Simulation summary

Formula; Symmetry; Theory; Result; measured
YSbS; P4/nmm; r2SCAN; "formation energy relative to the convex hull 47 meV/atom; atomisation energy per atom 4.81 eV atom⁻¹; density of states at the Fermi energy 0.07 per eV per atom; unenhanced Sommerfeld coefficient γ 0.51 mJ/(mol K²); mass density 5.62 g/cm³; formation energy per atom including spin-orbit coupling -1.601 eV atom⁻¹"; -
Sr2MgIn4Ga3; P-4m2; r2SCAN; "formation energy relative to the convex hull 37 meV/atom; atomisation energy per atom 2.76 eV atom⁻¹; density of states at the Fermi energy 0.23 per eV per atom; unenhanced Sommerfeld coefficient γ 5.3 mJ/(mol K²); mass density 5.67 g/cm³"; -
ScAl3; I4/mmm; r2SCAN; "formation energy relative to the convex hull 53 meV/atom; atomisation energy per atom 4.13 eV atom⁻¹; density of states at the Fermi energy 0.42 per eV per atom; unenhanced Sommerfeld coefficient γ 3.96 mJ/(mol K²); mass density 3.02 g/cm³"; ScAl3 (Pm-3m): density 3.032 g/cm³ (X-ray density)
SrAgCl4; Pmmn; r²SCAN+rVV10; "formation energy relative to the convex hull 46 meV/atom; atomisation energy per atom 3.43 eV atom⁻¹; density of states at the Fermi energy 0.12 per eV per atom; unenhanced Sommerfeld coefficient γ 1.74 mJ/(mol K²); mass density 3.64 g/cm³"; -
BaCrS2; P4/nmm; r2SCAN; "formation energy relative to the convex hull 14 meV/atom; atomisation energy per atom 4.52 eV atom⁻¹; density of states at the Fermi energy 0.09 per eV per atom; unenhanced Sommerfeld coefficient γ 0.84 mJ/(mol K²); mass density 4.32 g/cm³"; -
Sc2FeRuRh4B2; P4/mbm; r2SCAN; "formation energy relative to the convex hull 0.0 meV/atom; atomisation energy per atom 6.10 eV atom⁻¹; density of states at the Fermi energy 0.23 per eV per atom; unenhanced Sommerfeld coefficient γ 5.4 mJ/(mol K²); mass density 8.66 g/cm³"; -
HfTiMoPd; P4mm; r2SCAN; "formation energy relative to the convex hull 12 meV/atom; atomisation energy per atom 5.62 eV atom⁻¹; density of states at the Fermi energy 0.60 per eV per atom; unenhanced Sommerfeld coefficient γ 5.64 mJ/(mol K²); mass density 10.55 g/cm³; formation energy per atom including spin-orbit coupling -0.431 eV atom⁻¹"; -
Ce5Nd3N8; R-3m; r2SCAN; "formation energy relative to the convex hull 1 meV/atom; density of states at the Fermi energy 0.68 per eV per atom; unenhanced Sommerfeld coefficient γ 25.4 mJ/(mol K²); mass density 7.79 g/cm³; net magnetisation (Nd-4f moments not included) 3.08 μB per formula unit"; -
Ba6PdPtAu2; R3; r2SCAN; "formation energy relative to the convex hull 33 meV/atom; atomisation energy per atom 3.52 eV atom⁻¹; density of states at the Fermi energy 0.47 per eV per atom; unenhanced Sommerfeld coefficient γ 11.0 mJ/(mol K²); mass density 6.04 g/cm³; formation energy per atom including spin-orbit coupling -0.613 eV atom⁻¹"; -
LaPd4Ag2; I4/mmm; r2SCAN; "formation energy relative to the convex hull 43 meV/atom; atomisation energy per atom 4.19 eV atom⁻¹; density of states at the Fermi energy 0.41 per eV per atom; unenhanced Sommerfeld coefficient γ 6.72 mJ/(mol K²); mass density 10.15 g/cm³"; -
IrPd2Sn4; R-3m; r2SCAN; "formation energy relative to the convex hull 70 meV/atom; atomisation energy per atom 4.40 eV atom⁻¹; density of states at the Fermi energy 0.33 per eV per atom; unenhanced Sommerfeld coefficient γ 5.46 mJ/(mol K²); mass density 9.95 g/cm³; formation energy per atom including spin-orbit coupling -0.334 eV atom⁻¹"; -
SrPtGe; I41md; r2SCAN; "formation energy relative to the convex hull 47 meV/atom; atomisation energy per atom 4.73 eV atom⁻¹; density of states at the Fermi energy 0.37 per eV per atom; unenhanced Sommerfeld coefficient γ 2.64 mJ/(mol K²); mass density 8.28 g/cm³; formation energy per atom including spin-orbit coupling -0.927 eV atom⁻¹"; -
ZrCd; P4/nmm; r2SCAN; "formation energy relative to the convex hull 10 meV/atom; atomisation energy per atom 3.51 eV atom⁻¹; density of states at the Fermi energy 0.70 per eV per atom; unenhanced Sommerfeld coefficient γ 3.30 mJ/(mol K²); mass density 7.75 g/cm³"; -
Na2FeN2; Ibam; r2SCAN; "formation energy relative to the convex hull 0.0 meV/atom; atomisation energy per atom 3.45 eV atom⁻¹; density of states at the Fermi energy 0.09 per eV per atom; unenhanced Sommerfeld coefficient γ 1.10 mJ/(mol K²); mass density 3.34 g/cm³"; -
Y2GaS; Cmcm; r2SCAN; "formation energy relative to the convex hull 4 meV/atom; atomisation energy per atom 5.05 eV atom⁻¹; density of states at the Fermi energy 0.39 per eV per atom; unenhanced Sommerfeld coefficient γ 3.64 mJ/(mol K²); mass density 5.16 g/cm³"; -
MgHfZr4; P21/m; r2SCAN; "formation energy relative to the convex hull 115 meV/atom; atomisation energy per atom 5.05 eV atom⁻¹; density of states at the Fermi energy 1.12 per eV per atom; unenhanced Sommerfeld coefficient γ 15.90 mJ/(mol K²); mass density 6.80 g/cm³; formation energy per atom including spin-orbit coupling 0.091 eV atom⁻¹"; -